Calculated properties

Q: What does r2SCAN give for Mg4Se3S (#221)?
A: The unit cell volume is 157.5 Å³, the number of formula units Z is 1 and the volume per atom is 19.68 Å³.

Task: estimate the r2SCAN result for Fe2VAl (#123).
Answer: unit cell volume (Z = 1) 45.64 Å³ and volume per atom 11.41 Å³

Q: What does optB86b-vdW give for Li2Ag2ScTe4 (#164)?
A: The unit cell volume is 222.7 Å³, the number of atoms in the cell is 9 and the volume per atom is 24.74 Å³.

Task: estimate the r2SCAN result for Sc2CSe (R-3m).
Answer: unit cell volume (hexagonal axes, 12 atoms) 196.0 Å³ and volume per atom 16.33 Å³

Q: What does PBEsol give for Ba3In2O6 (#139)?
A: The unit cell volume is 375.3 Å³ and the number of atoms in the cell is 22.

Task: estimate the r2SCAN+rVV10 result for BiAuO(SO4) (#61).
Answer: unit cell volume (Z = 8) 1005 Å³

Task: estimate the r2SCAN+rVV10 result for Ti2NbC2N (I4mm).
Answer: unit cell volume 123.5 Å³, number of formula units Z 2 and volume per atom 10.29 Å³

Task: estimate the PBE+D4 result for Ga2SiTe (P3m1).
Answer: unit cell volume (Z = 1) 101.3 Å³

Q: What does PBEsol give for PbZn3Se4 (#160)?
A: The unit cell volume (hexagonal axes) is 612.0 Å³ and the number of formula units Z is 3.

Task: estimate the PBE result for Fe2RuNi (#123) (remark: not the ground state).
Answer: unit cell volume (8 atoms) 97.78 Å³ and volume per atom 12.22 Å³

Q: What does PBEsol give for Tl4Au6S5 (#157)?
A: The unit cell volume (15 atoms) is 381.1 Å³.

Q: What does SevenNet-l3i5+D3(BJ) (machine-learned potential) give for HfSi3O8 (#156)?
A: The unit cell volume (Z = 1) is 238.8 Å³.